Crystal	Symmetry	Functional	Magnetic moment [μB/atom]
CuPuF6	P-1	r²SCAN+U	0.00
Ba2CuSi2O7	P-42_1m	r2SCAN	0.00
Mn5B6	Cmmm	r2SCAN	1.03
Sc2RhSn6	Cmmm	r2SCAN	0.00
Fe2Co3Ge	P-3m1	PBEsol	1.64
Mg2FeIr5B2	P4/mbm	r2SCAN	0.00
Na2Ni2TeO6	C2/m	r²SCAN+U	0.00
CsTi2Cl7	P2_1/m	r²SCAN+U+rVV10	0.00
Ba2FeOsO6	R-3m	r²SCAN+U	0.20
lead(II) iodide	Fm-3m	r2SCAN	0.00
CrHfCN	P2_1/c	GAM	0.67
Cs4PuF10	I4/m	r2SCAN	0.13